Simulation summary

Calculations on Pd<sub>6</sub>Cu<sub>5</sub>Si (space group Cmmm) with r2SCAN yield a mean net atomic charge of Pd from Bader analysis of -0.34 e, a mean net atomic charge of Cu from Bader analysis of 0.23 e and a mean net atomic charge of Si from Bader analysis of 0.86 e.